Computed values

We ran DFT (r2SCAN) on the (011) surface plane of CaYRh₂Zn (Imm2) (top layer Rh, then Ca and, on the other side, top layer Zn, then Rh and Y) and found that its mean surface excess energy per unit area is 1.21 J/m² and its isotropic part of the mean tensile surface stress is 0.8 N/m. When InAsSe (Pnma) is calculated with rev-vdW-DF2, the total magnetic moment per atom is 0.00 μB/atom. We ran r²SCAN with HSE06 band edges on Cl on the O site (Cl_O) in γ-bismuth triborate (Wyckoff 4e, x = 0.23, y = 0.58, z = 0.94) (remark: further charges may be stable) and found that its number of unpaired electrons (q = +1) is 0.00 and its number of unpaired electrons (q = 0) is 1. When the NbSb₂ (001) (C2/m)/GaAs (100) (F4̄3m) contact is calculated with r²SCAN+rVV10 with HSE06 band edges (remark: this method failed a lab check: a barrier's change between two metals on one substrate), the electron injection barrier is 1.03 eV and the hole injection barrier is 0.28 eV. When AgS (Cmcm) is calculated with DFT (r2SCAN), the Ag 4d PDOS at E_F (states/eV/Ag atom) is 0.16 and the S 3p PDOS at E_F (states/eV/S atom) is 0.42. When D022 NbPd3 (I4/mmm) is calculated with hybrid DFT (HSE06), the N(E) within ~0.2 eV of E_F is 0.336 states/eV per atom and the average Fermi velocity is 5.928 10⁵ m/s. We ran r²SCAN with HSE06 band edges on Sr on the Ag site (Sr_Ag) in AgCuHgGeS₄ (I4̄) (growth conditions giving the lowest defect formation energy) and found that its formation energy with the Fermi level at midgap is 1.33 eV. When the (110) surface plane of W5Si3-type Cr₅Si₃ (top layer half a plane of Si, then 2 Cr) is calculated with DFT (r2SCAN), the surface energy γ is 1.75 J/m². When 6H-zinc selenide is calculated with DFT (r2SCAN), the Fröhlich α (electrons) is 0.378, the electron polaron binding energy is 12 meV, the effective mass of the electron polaron is 0.14 m_e, the α_h is 0.867, the E_b (hole polaron) is 27 meV and the polaron effective mass m_p* (holes) is 0.99 m_e. We ran DFT (PBEsol) on LiPdAu6 (I4/mmm) and found that its lowest ω_opt(Γ) (< 0 if imaginary) is 57.68 cm-1. When Sc₂Ag (Cmcm) is calculated with DFT (r2SCAN), the hyperbolic window width is 0.00 eV and the mean imaginary part of the interband dielectric function from 800 to 2500 nm is 29. We ran r²SCAN with HSE06 band edges on Sn vacancy in ilmenite-type ZnSnO3 (R-3) (remark: further charges may be stable) and found that its PL FWHM (300 K, hole capture, initial charge 0) is 0.52 eV. When RbNiRhCl6 (P312) is calculated with r²SCAN+U+rVV10, the average volume per atom is 26.6 Å³/atom. We ran DFT (PBEsol) on half-Heusler MnPtSn and found that its electronic mean free path λ at T = 300 K weighted by contribution to the current is 15 nm and its transport spin polarization P (majority minus minority) is 75 %. When Li₂Ni₁₂Si₇ (P6̄) is calculated with r²SCAN, from the optical spectrum, the intraband plasma energy ħω_p is 2.54 eV. When KTl3Cl4 (Cmmm) is calculated with r²SCAN+rVV10, the electron effective mass for density of states calculations is 0.58 m_e, the N_C (300 K) is 1.1e+19 per cm³, the energy separation to the next conduction band is 0.20 eV, the m_h* is 0.46 m_e, the m*_DOS,h is 0.59 m_e and the effective density of states for holes at T = 300 K is 1.1e+19 per cm³. We ran DFT (r2SCAN) on La₃YCu₄ (P4/mmm) and found that its color coordinate L* is 74, its redness (a*) is 2, its b* value is -5 and its metric chroma C*_ab is 6. When KYb(NH₂)₄ (C2/c) is calculated with r²SCAN shifted to the HSE06 gap, the refractive index in the long-wavelength limit is 1.59, the clamped-ion dielectric permittivity ε(∞) is 2.53, the refractive index n (λ = 589 nm) is 1.61, the long-wavelength birefringence is 0.049, the birefringence at a wavelength of 589 nm is 0.059 and the ν_d is 40. When LaCoRuGe2 (I-4m2) is calculated with DFT (r2SCAN), the Drude plasma frequency is 3.75 eV, the Fermi velocity v_F (rms) is 4.00 ×10⁵ m/s, the product of resistivity and mean free path is 16.1 ×10⁻¹⁶ Ω m², the minimum plasma frequency is 2.93 eV, the maximum plasma frequency is 5.01 eV and the resistivity scaling figure of merit ρλ for the best axis is 9.98 ×10⁻¹⁶ Ω m². We ran DFT (r2SCAN) on Ca₃NbAs₃O (Pnma) and found that its conduction-band effective mass is 0.98 m_e. We ran DFT (r2SCAN) on Li₂PbGeS₄ (I4̄2m) ([001] axis strained by +2.4%, remaining dimensions unchanged) (remark: without LO-TO splitting) and found that its ω_max(Γ) is 385 cm-1. When Na₃TeF (Pm3̄m) is calculated with DFT (r2SCAN), the band gap pressure coefficient is 148 meV/GPa, the theoretical volumetric deformation potential of the energy gap is -4.87 eV, the theoretical direct band gap deformation potential ∂E_g,dir/∂ln V is -4.99 eV and the B is 33.0 GPa. Measurements on AlF3 (R-3c) find a cohesive energy of 2067.5 kJ/mol (298 K, enthalpy of atomisation at 298.15 K). Measurements on AlF3 (trigonal, R-3c) find a density of 3.1 g/cm³. We ran DFT (r2SCAN) on AlF₃ (aluminum fluoride) (Pm3̄m) and found that its ρ is 3.00 g/cm^3 and its E_coh is 5.42 eV/atom. When Li on the Ca site (Li_Ca) in CNAS (Ca₃Al₃NbSi₂O₁₄) is calculated with hybrid DFT (HSE06), the (0/−1) charge transition level above the VBM is 1.05 eV and the (0/−1) charge transition level below the CBM is 4.55 eV. When Cd on the Al site (Cd_Al) in Pt₂CuAl (P4/mmm) (substitution level 1/8) is calculated with DFT (PBEsol), the N(E) within ~0.4 eV of E_F is 0.239 states/eV per atom. We ran DFT (r2SCAN) on Tb₂SiO₄Se (Pbcm) (for T = 600 K) and found that its lattice component of thermal conductivity (κ_l) is 1.6 W/mK, its isotopically pure lattice thermal conductivity is 1.6 W/mK, its κ_L at 100 nm grain size is 1.4 W/mK, its lattice heat diffusivity is 0.60 mm²/s, its C_V/V is 2.67 MJ/(m³ K) and its heat-capacity-weighted anharmonic linewidth (% of frequency) is 3.5. We ran DFT (r2SCAN) on Zr₄InC₂Se (P6̄m2) and found that its E_form is -1.11 eV/atom. When AlSb (aluminum antimonide) (F4̄3m) ((110)-plane biaxial strain: +2.4%) is calculated with WC, the strain energy is 11.45 meV per atom and the half-trace of the in-plane stress tensor (compression negative) is 2.530 GPa. When Nd₃Lu (Pm3̄m) is calculated with DFT (r2SCAN), the average volume per atom is 33.7 Å³/atom. We ran DFT (r2SCAN) on LaPd₂Al₃ (Cmcm) and found that its imaginary part of the interband dielectric function at 3 eV is 9.7 and its imaginary part of the interband dielectric function at 5 eV is 9.2. When Ca on the Ba site (Ca_Ba) in BaAg₂Sb₂ (Cmme) (substitution level 1/6) is calculated with DFT (r2SCAN), the unit-cell parameter a is 6.764 Å, the unit cell dimension b is 6.745 Å, the c is 11.85 Å, the average of the 16 shortest interatomic distances from the doping site is 3.716 Å and the atomic volume change ΔΩ/Ω_0 is -1.087 %. We ran r²SCAN+rVV10 on NdFeSi (P4/nmm) and found that its ρ is 6.50 g/cm^3, its energy relative to competing phases is 73 meV per atom and its Fermi-level density of states is 0.68 per eV per atom.